Task: estimate the DFT (LDA) result for ordered Ga0.5Al0.5As (P63mc, hexagonal) (remark: doubtful).
Answer: DOS within ~0.2 eV of E_F 0.115 states/eV per atom

Task: estimate the r2SCAN+U result for ZnSc2VO6 (P1, triclinic).
Answer: stiffness matrix element C44 65.9 GPa, stiffness matrix element C55 60.5 GPa, stiffness matrix element C66 82.9 GPa, stiffness matrix element C14 -14.7 GPa, stiffness matrix element C15 -8.7 GPa and stiffness matrix element C16 -1.7 GPa

Task: estimate the DFT-r2SCAN result for Cd4Al6MoO16 (I-43m, cubic).
Answer: nearest-neighbour Al–O distance 1.76 Å, nearest-neighbour Mo–O distance 1.76 Å and nearest-neighbour Cd–O distance 2.18 Å

Task: estimate the r2SCAN+rVV10 with HSE06 band edges result for orthorhombic MoO3(100)/orthorhombic Sr3P4(010).
Answer: VBM of MoO3 relative to Sr3P4 -2.14 eV and CBM of MoO3 relative to Sr3P4 -0.43 eV

Task: estimate the DFT-HSE06 result for AgIn4 (I4/mmm, tetragonal) (remark: doubtful).
Answer: DOS within ~0.2 eV of E_F 0.317 states/eV per atom

Q: What does DFT-r2SCAN give for YPt2B2 (C2/c, monoclinic)?
A: The stiffness matrix element C11 is 315 GPa, the stiffness matrix element C12 is 131 GPa, the stiffness matrix element C13 is 122 GPa, the stiffness matrix element C22 is 201 GPa, the stiffness matrix element C23 is 175 GPa and the stiffness matrix element C33 is 337 GPa.

Task: estimate the MACE-MPA-0 (machine-learned potential) result for the (100) face of BaCuSn3 (I4mm, tetragonal) (7.3 Å thin film).
Answer: surface energy σ 0.4 J m-2

Q: What does r2SCAN+rVV10 give for Ba3Ga2Se6 (C2/c, monoclinic)?
A: The highest lattice vibrational frequency is 291 1/cm and the highest LO phonon frequency at Γ is 291 1/cm.

Q: What does r2SCAN+rVV10 give for the (100) surface of Y3Au4Zn2 (Amm2)?
A: The surface energy σ is 1.5 J m-2.

Task: estimate the r2SCAN+rVV10 result for Ag2NpBr5 (P1, triclinic).
Answer: saturation magnetization 0.20 T

Task: estimate the DFT-r2SCAN result for potassium metagermanate (Cmc21, orthorhombic).
Answer: m*_h,∥c 15 m_e, hole mass along the a-axis 18 m_e and hole mass along the b-axis 38 m_e

Q: What does r2SCAN+rVV10 give for LiCl(001) with a Ru(0001) overlayer (remark: this method failed a lab check: a work of adhesion's change between two substrates)?
A: The W_sep is 0.52 J m-2, the W_ad (capped at 2γ_metal) is 0.52 J m-2 and the contact angle θ is 147 degrees.

Task: estimate the DFT-r2SCAN result for La6In5Sb (Immm, orthorhombic).
Answer: average Bader volume per La atom 26.0 Å3, average Bader volume per In atom 34.7 Å3 and average Bader volume per Sb atom 38.5 Å3

Q: What does DFT-r2SCAN give for V2CoGa (Immm, orthorhombic)?
A: The d ln μ/d ln V of the magnetic moment μ is 2.38 and the bulk modulus B is 171 GPa.

Task: estimate the MACE-MPA-0 (machine-learned potential) result for Ga3Al4As4Sb3 (R3m, rhombohedral).
Answer: lowest zone-center optical phonon frequency (negative if imaginary) 28.29 1/cm

Task: estimate the DFT-r2SCAN result for KHf2Zr4As3Te6 (Cm).
Answer: calculated electronic band gap 0.0 eV

Q: What does DFT-r2SCAN give for Pd6NiBi (P4/mmm, tetragonal) (+1% strain applied along the [001] axis)?
A: The DOS within ~0.2 eV of E_F is 1.016 states/eV per atom, the spin polarization near the Fermi level is -51.71 % and the maximum site-projected spin moment is 1.178 μ_B.

Task: estimate the DFT-r2SCAN result for SrTa2O6 (P4/mmm).
Answer: V_zz(Sr) -0.23 ×10²¹ V/m², electric field gradient asymmetry η at the strontium nucleus 0.00, magnitude of e²qQ/h at the Sr site 1.66 MHz, highest-frequency Sr NQR line 0.277 MHz, V_zz(Ta) -1.36 ×10²¹ V/m² and electric field gradient asymmetry η at the tantalum nucleus 0.00

Task: estimate the DFT-r2SCAN result for alumina (Cm, monoclinic).
Answer: G-modulus 91 GPa and E-modulus 226 GPa
In experiments on Al2O3 (phase not stated), the Young's modulus is 400 GPa (fiber). In experiments on Al2O3 (trigonal, R-3c), the shear modulus is 163 GPa (polycrystal, 293 K).

Task: estimate the PBEsol+DMFT result for VPtGa (F-43m, cubic).
Answer: max. long-lived d moment (PM state) 0.028 μ_B and maximum short-time (τ = 0) d-shell moment 1.937 μ_B

Q: What does DFT-r2SCAN give for Tm3Sc2Al3O12 (Ia-3d)?
A: The κ_L along the highest-κ direction at 300 K (r2SCAN, BTE) is 4.35 W m-1 K-1.

Q: What does r2SCAN+rVV10 give for GaUI6 (C2/m, monoclinic)?
A: The largest local spin moment inside an integration sphere is 1.86 μ_B.

Q: What does HISS give for BaCa2Bi2 (P-3m1, trigonal)?
A: The m_e* is 0.47 m_e.

Task: estimate the DFT-r2SCAN result for Ca2HoTaO6 (P21/c).
Answer: occupation n_5d per Ho atom 1.3, DOS-weighted average of E − E_VBM over occupied Ho 5d states -2.31 eV, occupation n_5d per Ta atom 2.3, DOS-weighted average of E − E_VBM over occupied Ta 5d states -3.17 eV, occupation n_2p per O atom 5.1 and DOS-weighted average of E − E_VBM over occupied O 2p states -1.60 eV